DFT results

N12-SX gives cubic LaZr₃N₄ in Pm3̄m a calculated electronic band gap of 0.0 eV.